Calculated properties

Task: estimate the r²SCAN result for Sr4Hf3O10 (Cmce).
Answer: nearest neighbours (Hf–O) 2.07 Å and nearest neighbours (Sr–O) 2.45 Å